1. In3Sc2YSe6 [C2/m]: r²SCAN+rVV10 u_rms(Y) along a at 298 K 0.093 Å, r.m.s. amplitude of vibration of yttrium parallel to the b axis at 298 K 0.096 Å, root-mean-square displacement of yttrium along the c axis at 298 K 0.116 Å, u_rms(Sc) along a at 298 K 0.096 Å, r.m.s. amplitude of vibration of scandium parallel to the b axis at 298 K 0.097 Å, root-mean-square displacement of scandium along the c axis at 298 K 0.112 Å
2. Sc2GeO5 [C2/c]: r2SCAN u_rms(O) along a at 298 K 0.085 Å, r.m.s. amplitude of vibration of oxygen parallel to the b axis at 298 K 0.079 Å, root-mean-square displacement of oxygen along the c axis at 298 K 0.077 Å
3. Ba3FeIr2O9 [P63/mmc]: r²SCAN+U root-mean-square displacement of oxygen along the c axis at 298 K 0.089 Å, u_rms of O perpendicular to c at 298 K 0.087 Å
4. Ca2BaSbP [P4mm]: r²SCAN+rVV10 root-mean-square displacement of phosphorus along the c axis at 298 K 0.130 Å, u_rms of P perpendicular to c at 298 K 0.105 Å
5. Bi2SbSe3 [P-3m1]: r²SCAN+rVV10 root-mean-square displacement of bismuth along the c axis at 298 K 0.133 Å, u_rms of Bi perpendicular to c at 298 K 0.103 Å, root-mean-square displacement of antimony along the c axis at 298 K 0.164 Å, u_rms of Sb perpendicular to c at 298 K 0.116 Å, root-mean-square displacement of selenium along the c axis at 298 K 0.118 Å, u_rms of Se perpendicular to c at 298 K 0.100 Å
6. ordered Ba0.75Sr0.25F2 [I4/mmm]: r2SCAN root-mean-square displacement of barium along the c axis at 298 K 0.090 Å, u_rms of Ba perpendicular to c at 298 K 0.089 Å, root-mean-square displacement of strontium along the c axis at 298 K 0.089 Å, u_rms of Sr perpendicular to c at 298 K 0.090 Å, root-mean-square displacement of fluorine along the c axis at 298 K 0.111 Å, u_rms of F perpendicular to c at 298 K 0.111 Å
7. LaKSiSe4 [P21]: r²SCAN+rVV10 u_rms(Si) along a at 298 K 0.107 Å, r.m.s. amplitude of vibration of silicon parallel to the b axis at 298 K 0.111 Å, root-mean-square displacement of silicon along the c axis at 298 K 0.117 Å, u_rms(Se) along a at 298 K 0.125 Å, r.m.s. amplitude of vibration of selenium parallel to the b axis at 298 K 0.138 Å, root-mean-square displacement of selenium along the c axis at 298 K 0.123 Å
8. perovskite dysprosium orthogallate: r2SCAN u_rms(O) along a at 298 K 0.071 Å, r.m.s. amplitude of vibration of oxygen parallel to the b axis at 298 K 0.073 Å, root-mean-square displacement of oxygen along the c axis at 298 K 0.072 Å
9. Hg2Ag2BaO4 [P4/nbm]: r2SCAN root-mean-square displacement of oxygen along the c axis at 298 K 0.116 Å, u_rms of O perpendicular to c at 298 K 0.129 Å
10. strontium dialuminate (SrAl4O7) [Pmn21]: r2SCAN u_rms(Sr) along a at 298 K 0.124 Å, r.m.s. amplitude of vibration of strontium parallel to the b axis at 298 K 0.143 Å, root-mean-square displacement of strontium along the c axis at 298 K 0.123 Å, u_rms(Al) along a at 298 K 0.075 Å, r.m.s. amplitude of vibration of aluminum parallel to the b axis at 298 K 0.082 Å, root-mean-square displacement of aluminum along the c axis at 298 K 0.076 Å
11. ThBa3Se7 [Imm2]: r²SCAN+rVV10 u_rms(Ba) along a at 298 K 0.113 Å, r.m.s. amplitude of vibration of barium parallel to the b axis at 298 K 0.104 Å, root-mean-square displacement of barium along the c axis at 298 K 0.113 Å, u_rms(Th) along a at 298 K 0.083 Å, r.m.s. amplitude of vibration of thorium parallel to the b axis at 298 K 0.086 Å, root-mean-square displacement of thorium along the c axis at 298 K 0.086 Å
12. CaBa2B6O12 [R-3]: r2SCAN root-mean-square displacement of barium along the c axis at 298 K 0.113 Å, u_rms of Ba perpendicular to c at 298 K 0.089 Å, root-mean-square displacement of calcium along the c axis at 298 K 0.101 Å, u_rms of Ca perpendicular to c at 298 K 0.089 Å, root-mean-square displacement of boron along the c axis at 298 K 0.121 Å, u_rms of B perpendicular to c at 298 K 0.083 Å